Simulation summary

[r²SCAN] Ca3Au7Sn4 [Imm2]: avg. Bader vol. (Ca) = 14.4 Å^3, avg. Bader vol. (Au) = 25.0 Å^3, avg. Bader vol. (Sn) = 24.2 Å^3
[r2SCAN+rVV10] SrIr4Bi12 [Im-3, No. 204]: avg. Bader vol. (Sr) = 21.1 Å^3, avg. Bader vol. (Ir) = 23.7 Å^3, avg. Bader vol. (Bi) = 29.2 Å^3
[r2SCAN+rVV10] LiAg2YBr6 [R-3]: avg. Bader vol. (Li) = 3.9 Å^3, avg. Bader vol. (Ag) = 20.2 Å^3, avg. Bader vol. (Y) = 14.7 Å^3, avg. Bader vol. (Br) = 34.9 Å^3
[r²SCAN] Y6ZnIn [I4/mmm, No. 139]: avg. Bader vol. (Y) = 25.9 Å^3, avg. Bader vol. (Zn) = 31.1 Å^3, avg. Bader vol. (In) = 38.8 Å^3
[r2SCAN+rVV10] ordered NaI0.8Br0.2 [I4/mmm, No. 139]: avg. Bader vol. (Na) = 10.1 Å^3, avg. Bader vol. (I) = 54.2 Å^3, avg. Bader vol. (Br) = 47.0 Å^3
[r²SCAN] YBiO3 [R-3, No. 148]: avg. Bader vol. (Y) = 13.1 Å^3, avg. Bader vol. (Bi) = 19.4 Å^3, avg. Bader vol. (O) = 14.9 Å^3
[r²SCAN] ScCu3Zn9 [C2/m]: avg. Bader vol. (Sc) = 12.1 Å^3, avg. Bader vol. (Cu) = 13.3 Å^3, avg. Bader vol. (Zn) = 14.4 Å^3
[r2SCAN+U+rVV10] Fr2Fe2Cl7 [Cm, No. 8]: avg. Bader vol. (Fr) = 42.2 Å^3, avg. Bader vol. (Fe) = 13.7 Å^3, avg. Bader vol. (Cl) = 35.1 Å^3